{"compound": "Co3Mn", "space_group": "No. 123", "method": "r2SCAN", "cell volume [Å³]": 46.08, "number of formula units Z": 1}
{"compound": "InLa2Pd2", "space_group": "No. 127", "method": "PBEsol", "cell volume (10 atoms) [Å³]": 238.6}
{"compound": "wurtzite CdS", "space_group": "P63mc", "method": "PBEsol", "cell volume (4 atoms) [Å³]": 98.45}
{"compound": "half-Heusler CuMgSb", "method": "r2SCAN", "cell volume [Å³]": 236.8, "number of atoms in the cell": 12}
{"compound": "AgHf2", "space_group": "No. 139", "method": "MACE-MPA-0 (machine-learned potential)", "cell volume (6 atoms) [Å³]": 123.4, "volume per atom [Å³]": 20.57}
{"compound": "B2 YZn", "method": "PBE", "cell volume [Å³]": 45.85, "number of formula units Z": 1, "volume per atom [Å³]": 22.92}
{"compound": "LaNi4Si2", "space_group": "I4/mcm", "method": "r2SCAN", "cell volume [Å³]": 389.6, "number of formula units Z": 4}
{"compound": "SrCa5S6", "space_group": "C2/m", "method": "HSE12+SOC", "cell volume [Å³]": 571.5, "number of atoms in the cell": 24}
{"compound": "Ca3Mg2Te5", "space_group": "No. 194", "method": "r2SCAN+rVV10", "cell volume [Å³]": 591.2, "number of atoms in the cell": 20}
{"compound": "Mn3Sn2", "space_group": "R-3m", "method": "PBEsol", "remark": "not the ground state", "cell volume (hexagonal axes) [Å³]": 461.3, "number of formula units Z": 6}
{"compound": "Sc6C4O", "space_group": "C2/m", "method": "r2SCAN", "cell volume (Z = 2) [Å³]": 310.2}
{"compound": "B3Ir", "space_group": "No. 187", "method": "r2SCAN", "cell volume (Z = 1) [Å³]": 33.99}
{"compound": "Ga2Pd3Pt3", "space_group": "No. 47", "method": "r2SCAN", "cell volume [Å³]": 118.3, "number of atoms in the cell": 8}
{"compound": "Pb6S3Se2Te", "space_group": "No. 156", "method": "r2SCAN+rVV10", "cell volume (12 atoms) [Å³]": 418.4, "volume per atom [Å³]": 34.87}
{"compound": "CsGdSeTe", "space_group": "No. 186", "method": "r2SCAN+rVV10", "cell volume [Å³]": 286.5, "number of atoms in the cell": 8, "volume per atom [Å³]": 35.81}
{"compound": "CuGd2O4", "space_group": "No. 139", "method": "PET-OMat-S (machine-learned potential)", "cell volume [Å³]": 182.4, "number of formula units Z": 2}
{"compound": "IrS2", "space_group": "No. 136", "method": "SevenNet-0 (machine-learned potential)", "cell volume (6 atoms) [Å³]": 105.4}
{"compound": "CaO6Sn2Sr", "space_group": "No. 44", "method": "PBE+U", "cell volume [Å³]": 274.0, "number of atoms in the cell": 20, "volume per atom [Å³]": 13.70}
{"compound": "cubic Laves phase Mo2Zr", "method": "r2SCAN", "cell volume (Z = 8) [Å³]": 439.0}
{"compound": "AlNi2Pt3", "space_group": "No. 65", "method": "r2SCAN", "remark": "doubtful", "cell volume [Å³]": 323.1, "number of formula units Z": 4}
{"compound": "1T-HfSe2", "space_group": "P-3m1", "method": "MACE-MPA-0+D3(BJ) (machine-learned potential)", "cell volume [Å³]": 71.74, "number of atoms in the cell": 3}
{"compound": "MgTiF6", "space_group": "R-3", "method": "r2SCAN", "cell volume (hexagonal axes) [Å³]": 317.5, "number of formula units Z": 3, "volume per atom [Å³]": 13.23}
{"compound": "Cl6InLi3", "space_group": "No. 5", "method": "r2SCAN", "cell volume (Z = 2) [Å³]": 439.8, "volume per atom [Å³]": 21.99}
{"compound": "Ge4HfMn3Zr", "space_group": "No. 42", "method": "MACE-MPA-0 (machine-learned potential)", "cell volume (36 atoms) [Å³]": 562.9, "volume per atom [Å³]": 15.64}